Simulation summary

Crystal, Symmetry, Method, avg. Im ε_inter for λ from 800 to 2500 nm
La3Si4Zn4, Immm, DFT-r2SCAN, 27
Y3Sc2Mg, P4/mmm, DFT-r2SCAN, 33
AsNbRu, P-62m, DFT-r2SCAN, 44
La5RuSn3, P63/mcm, DFT-r2SCAN, 31
Au3Ga2Pd3, P-62m, DFT-r2SCAN, 29
BS3Y4, Cmmm, DFT-r2SCAN, 9.8
In5IrRh4, P4/mmm, DFT-r2SCAN, 18
Pd15Sn4Ti, P4/mmm, DFT-r2SCAN, 49
RuYZr, P-62m, DFT-r2SCAN, 35
Pd8Au2Te, Immm, DFT-r2SCAN, 46
MnRuScSi2, I-4m2, DFT-r2SCAN, 25
Sc6Ga2CO, P4/mmm, DFT-r2SCAN, 9.3
AuGa3Ru2, P4/mmm, DFT-r2SCAN, 22
CaGe2MgPd, I-4m2, DFT-r2SCAN, 21
Rh4Ir5Pt, C2/m, DFT-r2SCAN, 77
Pt2NbGa, P63/mmc, DFT-r2SCAN, 16
Ga2InIr2NiZr3, Amm2, DFT-r2SCAN, 27
Hf3NbRu4, Pmmm, DFT-r2SCAN, 34
AcOPRe, P4/nmm, DFT-r2SCAN, 6.9
In6Ir4Sr, I-42m, DFT-r2SCAN, 33
GeSc6Sn2, P-62m, DFT-r2SCAN, 18
NSnZr2, P63/mmc, DFT-r2SCAN, 32
C2CoLaMn, I-4m2, DFT-r2SCAN, 35
C2Hf4InTe, P-6m2, DFT-r2SCAN, 33